Calculations on Sr3Ni2Rh7 (R-3m, rhombohedral) with r²SCAN yield a mean Bader charge on strontium atoms of 1.31 e, a mean Bader charge on nickel atoms of 0.05 e and a mean Bader charge on rhodium atoms of -0.58 e.
Calculations on MgTa2O6 (P321, trigonal) with r²SCAN yield a hole effective mass in the ab plane of 9.3 mₑ and a m_h* (∥ c) of 1.6 mₑ.
With r²SCAN+rVV10, we obtain for BaTe3 (001) (P-421m) on top of AgAlS2 (101) (I-42d) a work per unit area to separate the interface into two free surfaces of 0.658 J m-2, a shortest nearest-neighbor distance across the interface of 2.60 angstrom and an interface dipole barrier of -0.490 eV.
Calculations on the 193Ir Mössbauer spectrum of BaLa8Ir5 (C2/m, monoclinic) with r²SCAN yield a mean IS (vs. metallic Ir) of 3.34 mm/s.
Calculations on CeScSi-type GdTiGe with r²SCAN yield an imaginary dielectric function ε_2 (interband only) at 3 eV of 12 and an imaginary dielectric function ε_2 (interband only) at 5 eV of 8.1.
With r²SCAN+rVV10, we obtain for C13H9N3O5 (P21, monoclinic) an E_hull of 422 meV/atom, an atomization energy per atom of 5.13 eV atom⁻¹ and a crystallographic density D_x of 1.68 g cm⁻³.
Calculations on ordered Mg0.8Zn0.2S0.4Se0.6 (Imm2, orthorhombic) (+1.5% biaxial strain in the (001) plane) with GGA-PBEsol yield a volume of 24.1 Å3/atom.
With r²SCAN+rVV10, we obtain for C11H13N3O8 (P-1, triclinic) a density of states effective mass for electrons of 7.1 mₑ, an effective density of states in the conduction band at 300 K of 4.8e+20 cm⁻³, a ΔE to next CB of 0.12 eV, a valence-band hole effective mass of 4.1 mₑ, a valence-band density-of-states effective mass of 5.7 mₑ and an effective DOS N_v (T = 300 K) of 3.4e+20 cm⁻³.
Calculations on NiSn(PO4)2 (P21/m, monoclinic) with r²SCAN+U yield an avg. Bader vol. (Ni) of 9.3 Å^3, an avg. Bader vol. (Sn) of 10.0 Å^3, an avg. Bader vol. (P) of 2.8 Å^3 and an avg. Bader vol. (O) of 14.3 Å^3.
With LDA, we obtain for MnPtBr6 (R-3, rhombohedral) a net spin moment of 0.00 μB per atom.
With r²SCAN with spin–orbit coupling, we obtain for Al2BiSb (I-42d) (remark: The undoped crystal's own electrons and holes change the coefficient by 10 μV/K or more up to 10¹⁸ per cm³ at 900 K, and the second set's often at heavier doping and lower temperature too. Those values hang on the gap, and on giving electrons and holes the same relaxation time. r2SCAN usually makes a gap too narrow. HSE06 gives these bands a gap of 0.86 eV) an intrinsic a-axis conductivity normalised by the relaxation time τ at 600 K of 0.0028 ×10¹⁸ per Ω m s, an intrinsic a-axis conductivity normalised by the relaxation time τ at 900 K of 0.073 ×10¹⁸ per Ω m s, an intrinsic σ/τ along c at 600 K of 0.0027 ×10¹⁸ per Ω m s and an intrinsic σ/τ along c at 900 K of 0.068 ×10¹⁸ per Ω m s.
Calculations on VO2 (Pnma, orthorhombic) (at 300 K) with r²SCAN+U yield a percentage ratio of third-order to harmonic forces under classical thermal sampling of 15, a percent 4-phonon contribution to τ⁻¹ of heat-carrying phonons of 13 and a coherences' conductivity κ_C as a percentage of total lattice thermal conductivity of 3.
With r²SCAN with HSE06 band edges, we obtain for a F substitutional on O in Ba4PtTi2O10 (Cmce, orthorhombic) (site 8f at 0 0.23 0.35) a zero-phonon energy for hole capture at a centre of charge -1 of 2.28 eV.
With LDA, we obtain for a Zn substitutional on Mg in CaMgGa2 (Fm-3m, cubic) (1 in 8) (remark: doubtful: it includes the strain energy of another functional's geometry) a substitution energy E_sub of 0.55 eV.
With r²SCAN, we obtain for CuHg2GaSe2S2 (Fmm2, orthorhombic) (1 + 1 superlattice) an enthalpy of formation of -0.41 eV atom⁻¹.
Calculations on NiMoO4 (P-421m, tetragonal) with r²SCAN+U (remark: the magnetic order is undecided) yield a net spin moment of 0.33 μB per atom.
With r²SCAN shifted to the HSE06 gap with spin–orbit coupling, we obtain for SrPbSiS4 (P21/m, monoclinic) a direct absorption onset at α = 1 μm⁻¹ of 3.17 eV, a calculated offset of the absorption onset above the band gap of 0.25 eV, a direct absorption onset at α = 10 μm⁻¹ of 3.38 eV, a direct optical absorption coefficient α at λ = 589 nm of 0.00 per μm and a theoretical maximum power conversion efficiency of a 0.5 μm thick solar cell from direct absorption of 2.8 %.
Calculations on Ca2Rh3Cu (R-3m, rhombohedral) with r²SCAN yield a shortest Rh–Cu distance of 2.61 angstrom and a shortest Ca–Rh distance of 3.07 angstrom.
Calculations on Sr2Bi2O5 (P21/c, monoclinic) with r²SCAN yield an elastic shear modulus of 31.1 GPa, an elastic modulus (E) of 79.2 GPa, a Poisson's ratio ν of 0.27, a crystallographic density D_x of 7.24 g cm⁻³, a hydrostatic bulk modulus of 52.9 GPa and an A_U of 0.91. Experiment gives Sr2Bi2O5 (phase not stated) a density of 6.628 g/cm³ (from XRD lattice parameters).
Calculations on Na4Cr3NpS8 (R-3m, rhombohedral) with r²SCAN yield a CBM effective mass of 1.00 mₑ.
With r²SCAN, we obtain for TaNiAs2 (Pnma, orthorhombic) a ħω_p of 2.78 eV, an rms Fermi velocity ⟨v_F²⟩^(1/2) of 3.71 ×10⁵ m/s, a resistivity–mean free path product (ρλ) of 25.1 ×10⁻¹⁶ Ω m², a ħω_p,min of 2.33 eV, an ω_p,max of 3.00 eV and a product of bulk resistivity and mean free path (ρ_0λ) along the optimal axis of 21.6 ×10⁻¹⁶ Ω m².
Calculations on NH4BAsO4F (Cc, monoclinic) with r²SCAN yield a powder d_eff of 1.19 pm/V, a largest nonlinear optical coefficient d with fundamental and second harmonic polarised in the same direction of 1.88 pm/V and a Miller's delta of 0.334 pm/V.
With HSE06, we obtain for PbAc3Ga5O14 (P321, trigonal) a calculated energy gap of 4.06 eV.
Calculations on Ba2FeO4 (P21/c) with r²SCAN+U yield a hydrostatic pressure coefficient of the energy gap of 10.5 meV/GPa, a calculated derivative of the band gap with respect to ln V of -0.66 eV, a calculated logarithmic volume derivative of the minimum direct bandgap of -0.49 eV, a d ln M/d ln V of 0.14 and a hydrostatic bulk modulus of 63.4 GPa.